First-principles data

- Ta4AlC2P [P-6m2]: r2SCAN first-neighbor distance r(Ta–C) 2.18 Å, first-neighbor distance r(Ta–P) 2.54 Å, first-neighbor distance r(Ta–Al) 2.86 Å
- K2MgP2S6 [P21/c]: r2SCAN+rVV10 first-neighbor distance r(P–S) 2.02 Å, first-neighbor distance r(Mg–S) 2.61 Å, first-neighbor distance r(K–S) 3.18 Å
- HfTiZnN [Cmcm]: r2SCAN first-neighbor distance r(Ti–N) 2.09 Å, first-neighbor distance r(Hf–N) 2.20 Å, minimum Zn–Zn interatomic distance 2.48 Å
- V(C4O4)(OH)·3H2O [P-1]: r2SCAN+U+rVV10 first-neighbor distance r(H–O) 0.98 Å, first-neighbor distance r(C–O) 1.24 Å, first-neighbor distance r(V–O) 1.98 Å